tetragonal SrFeGe (P4/nmm, tetragonal) by r2SCAN meta-GGA -> bulk over shear modulus 1.48, longitudinal sound speed 4.20 km/s, transverse sound speed 2.50 km/s, mean sound speed 2.77 km/s, Debye temperature 291 K, minimum lattice thermal conductivity 0.64 W/(m K)
triclinic BaAu2SnSeS3 (P1, triclinic), hole carriers by HSE06+SOC -> Seebeck coefficient at 300 K (doping 1e+18 per cm³) 432 μV/K, Seebeck coefficient at 300 K (doping 1e+19 per cm³) 239 μV/K, Seebeck coefficient at 300 K (doping 1e+20 per cm³) 80 μV/K
orthorhombic TiTa4B6(1 1 1) surface (Cmmm, orthorhombic) by r2SCAN meta-GGA -> surface energy 3.37 J/m²
monoclinic Li2YSbTe2Se2 (P2/m, monoclinic) by r2SCAN+D3(BJ)-ATM (remark: doubtful: it includes the strain energy of another functional's geometry) -> formation energy -1.14 eV per atom